We ran HSE06 on ordered Hf0.5Ti0.5O2 (P-1, #2) and found that its unit cell volume (12 atoms) is 129.8 Å³ and its volume per atom is 10.82 Å³. We ran r2SCAN+rVV10 on C16H16N2O5S (P21) and found that its unit cell volume is 753.6 Å³ and its number of atoms in the cell is 80. We ran revPBE on Hg4SeS3 (P-43m) and found that its unit cell volume is 230.9 Å³ and its number of formula units Z is 1. We ran r2SCAN on B2 MgYb and found that its unit cell volume is 57.38 Å³ and its number of atoms in the cell is 2. When BeFe2Ir (F-43m, #216) is calculated with r2SCAN, the unit cell volume is 186.4 Å³ and the number of atoms in the cell is 16. We ran SevenNet-0 (machine-learned potential) on Mo2W (Fmmm, #69) and found that its unit cell volume is 192.7 Å³ and its number of atoms in the cell is 12. We ran PBEsol on pyrochlore lanthanum zirconium oxide and found that its unit cell volume (Z = 8) is 1239 Å³ and its volume per atom is 14.08 Å³. We ran GAM on AsGa3Sb2 (P3m1, #156) and found that its unit cell volume (6 atoms) is 175.9 Å³.